First-principles data

[r2SCAN+rVV10] Fe5Ga (P4/mmm): volume of the conventional unit cell = 71.58 Å³, number of formula units Z = 1
[r²SCAN] CaScCuS3 (Cmcm): volume of the conventional unit cell = 456.2 Å³, number of formula units Z = 4